Computed values

We ran r²SCAN on Hf2AlSn [P21/m, monoclinic] and found that its interband ε2 (0.5 eV) is 34, its interband ε2 (0.75 eV) is 25, its interband ε2 (1 eV) is 23, its interband ε2 (1.25 eV) is 19, its interband ε2 (1.5 eV) is 20 and its interband ε2 (2 eV) is 19.
We ran r²SCAN on NiTi6N4 [Cmcm, orthorhombic] and found that its interband ε2 (0.5 eV) is 93, its interband ε2 (0.75 eV) is 47, its interband ε2 (1 eV) is 35, its interband ε2 (1.25 eV) is 30, its interband ε2 (1.5 eV) is 26 and its interband ε2 (2 eV) is 15.
We ran r²SCAN on Zr6CoBi2 [P-62m, hexagonal] and found that its interband ε2 (0.5 eV) is 49, its interband ε2 (0.75 eV) is 32, its interband ε2 (1 eV) is 29, its interband ε2 (1.25 eV) is 32, its interband ε2 (1.5 eV) is 27 and its interband ε2 (2 eV) is 20.
We ran r²SCAN on TmAuAl [Pnma, orthorhombic] and found that its interband ε2 (0.5 eV) is 50, its interband ε2 (0.75 eV) is 35, its interband ε2 (1 eV) is 35, its interband ε2 (1.25 eV) is 28, its interband ε2 (1.5 eV) is 23 and its interband ε2 (2 eV) is 18.